DFT results

Crystal; Space group; Method; Result
Cs2Sn(NH2)6; P-3; r2SCAN+rVV10; "rms atomic displacement of cesium per Cartesian direction at 298 K 0.158 Å; rms atomic displacement of tin per Cartesian direction at 298 K 0.124 Å; rms atomic displacement of nitrogen per Cartesian direction at 298 K 0.143 Å; rms atomic displacement of hydrogen per Cartesian direction at 298 K 0.207 Å"
Gd2W2O9; P21/c; r²SCAN; "rms atomic displacement of gadolinium per Cartesian direction at 298 K 0.074 Å; rms atomic displacement of tungsten per Cartesian direction at 298 K 0.060 Å; rms atomic displacement of oxygen per Cartesian direction at 298 K 0.082 Å"